Simulation summary

Formula & Space group & Method & Result \\
\hline
Ga3AlSbAs3 & Pm & DFT-PBEsol & conventional cell volume 192.7 Å³; number of atoms in the cell 8 \\
Ir$_4$MnMg$_3$Ca$_6$Na$_2$O$_{24}$ & #2 & DFT-r2SCAN & conventional cell volume (Z = 1) 448.4 Å³ \\
RuTa$_2$ & #139 & DFT-r2SCAN & unit cell volume 99.17 Å³; number of atoms in the cell 6 \\
PdTiPt$_2$SiGe & #99 & DFT-PBEsol & conventional cell volume 92.09 Å³; number of formula units Z 1 \\
beta-silicon nitride & - & MACE-MPA-0+D3(BJ) (machine-learned potential) & volume of the unit cell 145.7 Å³; number of formula units Z 2 \\
CsTh2I5 & Pbcm & r2SCAN+rVV10 & volume of the unit cell 1295 Å³; number of formula units Z 4 \\
Cd$_7$Nb$_6$Ta & #38 & DFT-r2SCAN & unit cell volume (28 atoms) 557.2 Å³ \\
W$_2$NbTiN$_4$ & #38 & DFT-HSE06 & volume of the conventional unit cell (16 atoms) 159.9 Å³ \\
PbSnHg$_2$P$_4$ & #82 & DFT-r2SCAN & volume of the conventional unit cell (Z = 2) 419.8 Å³; volume per atom 26.24 Å³ \\
CoSc$_3$C$_4$ & #71 & r2SCAN+rVV10 & unit cell volume 175.7 Å³; number of atoms in the cell 16 \\
YCBr & #12 & r2SCAN+rVV10 & cell volume (Z = 4) 257.3 Å³ \\
Y$_2$MnBBi & #123 & r2SCAN+rVV10 & volume of the conventional unit cell (40 atoms) 894.8 Å³ \\
lithium metaborate (LiBO$_2$) & #14 & DFT-r2SCAN & unit cell volume 147.4 Å³; number of formula units Z 4 \\
hexagonal-diamond germanium & - & DFT-PBEsol & cell volume 91.03 Å³; number of atoms in the cell 4; volume per atom 22.76 Å³ \\
InBiPbTe$_4$ & #119 & DFT-PBEsol & unit cell volume 476.0 Å³; number of formula units Z 2 \\
SnAg$_2$MgSe$_4$ & #82 & DFT-HSE06 & volume of the conventional unit cell (16 atoms) 442.1 Å³ \\
Ba2Ag2AsP & P-6m2 & B3LYP & volume of the unit cell (6 atoms) 171.6 Å³ \\
PdCa$_3$O$_4$ & #64 & r2SCAN+rVV10 & volume of the conventional unit cell (Z = 4) 417.3 Å³; volume per atom 13.04 Å³ \\
Ti$_5$CaBa$_4$O$_{15}$ & #123 & r2SCAN+U & cell volume 312.8 Å³; number of atoms in the cell 25 \\
Ni$_2$Pt$_5$Fe$_3$ & #10 & DFT-PBEsol & unit cell volume (Z = 1) 132.0 Å³ \\
Ba$_4$SbBr$_5$ & #12 & DFT-r2SCAN & unit-cell volume (20 atoms) 815.7 Å³; volume per atom 40.78 Å³ \\
Sr$_4$PBr$_5$ & #12 & r2SCAN+rVV10 & conventional cell volume 695.4 Å³; number of formula units Z 2 \\
B$_2$NP & #156 & rVV10 & volume of the conventional unit cell (4 atoms) 35.87 Å³; volume per atom 8.967 Å³ \\
PuMgRbCl$_6$ & #163 & r2SCAN+rVV10 & volume of the unit cell (18 atoms) 561.6 Å³ \\